Calculated properties

compound; symmetry; theory; electrons per atom (filled shells, Cd 4d); band centre from the valence band top (filled shells, Cd 4d) [eV]; electrons per atom (filled shells, O 2p); band centre from the valence band top (filled shells, O 2p) [eV]
BaLa2CdO5; I4/mcm; r2SCAN meta-GGA; 9.9; -7.14; 5.0; -1.62